Ge₅₀S₂₇Te₂₃ glass
functional: r²SCAN+rVV10
remark: a learned potential made the glass
harmonic heat capacity (500 K): 0.328 J/(g K)
harmonic heat capacity (600 K): 0.330 J/(g K)

50Al₂O₃–50Nb₂O₅ glass (mol%)
functional: r²SCAN+rVV10
remark: a learned potential made the glass
harmonic heat capacity (100 K): 0.207 J/(g K)
harmonic heat capacity (150 K): 0.328 J/(g K)
harmonic heat capacity (200 K): 0.427 J/(g K)
harmonic heat capacity (250 K): 0.505 J/(g K)
harmonic heat capacity (300 K): 0.566 J/(g K)
harmonic heat capacity (400 K): 0.648 J/(g K)

47.7In₂O₃–32.8SiO₂–8.6Ga₂O₃–10.9WO₃ glass (mol%)
functional: r²SCAN+rVV10
remark: a learned potential made the glass
harmonic heat capacity (500 K): 0.478 J/(g K)
harmonic heat capacity (600 K): 0.496 J/(g K)

amorphous Fe77Si12Zr11
functional: r2SCAN
remark: a learned potential made the glass
harmonic heat capacity (500 K): 0.428 J/(g K)
harmonic heat capacity (600 K): 0.432 J/(g K)

34.2La₂O₃–65.8TiO₂ glass (mol%)
functional: r²SCAN+rVV10
remark: a learned potential made the glass
harmonic heat capacity (100 K): 0.193 J/(g K)
harmonic heat capacity (150 K): 0.284 J/(g K)
harmonic heat capacity (200 K): 0.352 J/(g K)
harmonic heat capacity (250 K): 0.402 J/(g K)
harmonic heat capacity (300 K): 0.437 J/(g K)
harmonic heat capacity (400 K): 0.481 J/(g K)

amorphous Zr76Si15Sr9 oxide
functional: r²SCAN+rVV10
remark: a learned potential made the glass
harmonic heat capacity (100 K): 0.188 J/(g K)
harmonic heat capacity (150 K): 0.292 J/(g K)
harmonic heat capacity (200 K): 0.373 J/(g K)
harmonic heat capacity (250 K): 0.434 J/(g K)
harmonic heat capacity (300 K): 0.479 J/(g K)
harmonic heat capacity (400 K): 0.537 J/(g K)

Ge₂₀Se₈₀ glass
functional: r²SCAN+rVV10
remark: a learned potential made the glass
harmonic heat capacity (500 K): 0.314 J/(g K)
harmonic heat capacity (600 K): 0.316 J/(g K)

Zr₆₂Ni₂₁Cu₁₇ glass
functional: r2SCAN
remark: a learned potential made the glass
harmonic heat capacity (100 K): 0.222 J/(g K)
harmonic heat capacity (150 K): 0.265 J/(g K)
harmonic heat capacity (200 K): 0.284 J/(g K)
harmonic heat capacity (250 K): 0.294 J/(g K)
harmonic heat capacity (300 K): 0.299 J/(g K)
harmonic heat capacity (400 K): 0.305 J/(g K)

69SiO₂–31ZnO glass (mol%)
functional: r²SCAN+rVV10
remark: a learned potential made the glass
harmonic heat capacity (500 K): 0.816 J/(g K)
harmonic heat capacity (600 K): 0.862 J/(g K)

amorphous Zn77Sn23 oxide
functional: r²SCAN+rVV10
remark: a learned potential made the glass
harmonic heat capacity (100 K): 0.212 J/(g K)
harmonic heat capacity (150 K): 0.302 J/(g K)
harmonic heat capacity (200 K): 0.369 J/(g K)
harmonic heat capacity (250 K): 0.419 J/(g K)
harmonic heat capacity (300 K): 0.454 J/(g K)
harmonic heat capacity (400 K): 0.497 J/(g K)

94.2SiO₂–5.8Y₂O₃ glass (mol%)
functional: r²SCAN+rVV10
remark: a learned potential made the glass; the cells have voids
harmonic heat capacity (500 K): 0.885 J/(g K)
harmonic heat capacity (600 K): 0.941 J/(g K)

B₅₀N₅₀ glass (2.735 g/cm3)
functional: r²SCAN+rVV10
remark: a learned potential made the glass
harmonic heat capacity (100 K): 0.124 J/(g K)
harmonic heat capacity (150 K): 0.283 J/(g K)
harmonic heat capacity (200 K): 0.465 J/(g K)
harmonic heat capacity (250 K): 0.646 J/(g K)
harmonic heat capacity (300 K): 0.816 J/(g K)
harmonic heat capacity (400 K): 1.10 J/(g K)

57SnO₂–27ZnO–16MgO glass (mol%)
functional: r²SCAN+rVV10
remark: a learned potential made the glass
harmonic heat capacity (100 K): 0.179 J/(g K)
harmonic heat capacity (150 K): 0.269 J/(g K)
harmonic heat capacity (200 K): 0.338 J/(g K)
harmonic heat capacity (250 K): 0.390 J/(g K)
harmonic heat capacity (300 K): 0.428 J/(g K)
harmonic heat capacity (400 K): 0.476 J/(g K)

amorphous Cu67W33
functional: r2SCAN
remark: a learned potential made the glass; the alloy has partly unmixed; some cells are partly ordered
harmonic heat capacity (100 K): 0.160 J/(g K)
harmonic heat capacity (150 K): 0.198 J/(g K)
harmonic heat capacity (200 K): 0.215 J/(g K)
harmonic heat capacity (250 K): 0.224 J/(g K)
harmonic heat capacity (300 K): 0.229 J/(g K)
harmonic heat capacity (400 K): 0.234 J/(g K)

Si₀.₆₃La₀.₃₇O₀.₅₅₈N₀.₈₃₈ glass
functional: r²SCAN+rVV10
remark: a learned potential made the glass
harmonic heat capacity (500 K): 0.551 J/(g K)
harmonic heat capacity (600 K): 0.581 J/(g K)

50ZrO₂–50TeO₂ glass (mol%)
functional: r²SCAN+rVV10
remark: a learned potential made the glass
harmonic heat capacity (100 K): 0.180 J/(g K)
harmonic heat capacity (150 K): 0.264 J/(g K)
harmonic heat capacity (200 K): 0.327 J/(g K)
harmonic heat capacity (250 K): 0.374 J/(g K)
harmonic heat capacity (300 K): 0.408 J/(g K)
harmonic heat capacity (400 K): 0.451 J/(g K)

62.6Al₂O₃–37.4SiO₂ glass (mol%)
functional: r²SCAN+rVV10
remark: a learned potential made the glass
harmonic heat capacity (500 K): 1.00 J/(g K)
harmonic heat capacity (600 K): 1.06 J/(g K)

69.3ZnO–22.2In₂O₃–8.5Al₂O₃ glass (mol%)
functional: r²SCAN+rVV10
remark: a learned potential made the glass
harmonic heat capacity (100 K): 0.204 J/(g K)
harmonic heat capacity (150 K): 0.294 J/(g K)
harmonic heat capacity (200 K): 0.363 J/(g K)
harmonic heat capacity (250 K): 0.413 J/(g K)
harmonic heat capacity (300 K): 0.449 J/(g K)
harmonic heat capacity (400 K): 0.495 J/(g K)

amorphous Sb31Ge23P7Se39
functional: r²SCAN+rVV10
remark: a learned potential made the glass
harmonic heat capacity (500 K): 0.280 J/(g K)
harmonic heat capacity (600 K): 0.282 J/(g K)

amorphous As29Ge23S24Se24
functional: r²SCAN+rVV10
remark: a learned potential made the glass
harmonic heat capacity (100 K): 0.234 J/(g K)
harmonic heat capacity (150 K): 0.293 J/(g K)
harmonic heat capacity (200 K): 0.325 J/(g K)
harmonic heat capacity (250 K): 0.343 J/(g K)
harmonic heat capacity (300 K): 0.354 J/(g K)
harmonic heat capacity (400 K): 0.366 J/(g K)

amorphous C64H36 at 2.627 g/cm³
functional: r²SCAN+rVV10
remark: a learned potential made the glass; the glass is under strong stress
harmonic heat capacity (500 K): 1.46 J/(g K)
harmonic heat capacity (600 K): 1.72 J/(g K)

Si₀.₈₇Ba₀.₁₃O₀.₆₆N₀.₈₀₇ glass
functional: r²SCAN+rVV10
remark: a learned potential made the glass
harmonic heat capacity (500 K): 0.756 J/(g K)
harmonic heat capacity (600 K): 0.806 J/(g K)

83SnO₂–17In₂O₃ glass (mol%)
functional: r²SCAN+rVV10
remark: a learned potential made the glass
harmonic heat capacity (500 K): 0.433 J/(g K)
harmonic heat capacity (600 K): 0.447 J/(g K)

amorphous Hf74Al18La8 oxynitride with 25% N
functional: r²SCAN+rVV10
remark: a learned potential made the glass
harmonic heat capacity (100 K): 0.120 J/(g K)
harmonic heat capacity (150 K): 0.177 J/(g K)
harmonic heat capacity (200 K): 0.223 J/(g K)
harmonic heat capacity (250 K): 0.258 J/(g K)
harmonic heat capacity (300 K): 0.284 J/(g K)
harmonic heat capacity (400 K): 0.318 J/(g K)